amorphous Zr53Ta47 oxide | r2SCAN+rVV10 (remark: a learned potential made the glass) | ρ: 6.71 g/cm^3
TlMgO6I (P312, trigonal), under 8 GPa | MACE-MPA-0 (machine-learned potential) (remark: without LO-TO splitting) | highest-frequency Γ mode without LO–TO splitting: 678 cm^-1
SiO2 (C2, monoclinic), biaxially strained by -1.6% in the (010) plane | SevenNet-0+D3(BJ) (machine-learned potential) | lowest q = 0 optical phonon frequency ν_opt (minus sign if imaginary): 35.56 cm^-1
Mo2NiRh6 (C2/m) | r2SCAN | optical absorption per unit volume of a small spherical particle in water between 400 and 700 nm: 6.2 μm²/μm³ | optical absorption per unit volume of a small spherical particle in water between 700 and 1350 nm: 2.2 μm²/μm³